Calculated properties

Within r2SCAN meta-GGA, LaPt4Al (space group Cmmm) is found to have an average volume per atom of 18.3 A^3/atom.